formula, space group, functional, result
AgZr2, I4/mmm, PET-MAD-S 1.6 (machine-learned potential), volume of the unit cell (Z = 2) 128.4 Å³
TiCrCo2Sb2, R3m, DFT (PBEsol), volume of the unit cell (hexagonal axes) 289.9 Å³; number of atoms in the cell 18
PdCo, "R-3m, no. 166", DFT (PBE), "volume of the unit cell (hexagonal axes, Z = 3) 80.17 Å³"
CdRbSb, "P4/nmm, no. 129", r2SCAN+rVV10, volume of the unit cell (Z = 2) 201.3 Å³